DFT results

Crystal & Space group & Theory & Result \\
\hline
lead zirconate & P4mm, no. 99 & MACE-MPA-0 (machine-learned potential) & unit-cell volume (5 atoms) 75.96 Å³; volume per atom 15.19 Å³ \\
VTi3Si4 & Pm, no. 6 & PET-OMAD-S (machine-learned potential) & unit cell volume (Z = 1) 112.5 Å³ \\
Nb2MnPt3 & Cmmm & r2SCAN meta-GGA & conventional cell volume (12 atoms) 187.9 Å³ \\
Ti10SrBa9O30 & P4, no. 75 & B3LYP & unit cell volume 676.0 Å³; number of formula units Z 1 \\
Cr3Zr2Si4 & P2_1/c, no. 14 & r2SCAN meta-GGA & unit-cell volume 260.6 Å³; number of formula units Z 2 \\
chromium(III) selenide & P-31c, no. 163 & PET-OMat-S (machine-learned potential) & cell volume V (20 atoms) 412.7 Å³ \\
MnFe2Co & P3m1 & DFT (PBE) & cell volume 41.78 Å³; number of atoms in the cell 4 \\
TiHfSi2Ge2 & P2, no. 3 & PET-OMat-S (machine-learned potential) & cell volume 194.3 Å³; number of formula units Z 2; volume per atom 16.19 Å³ \\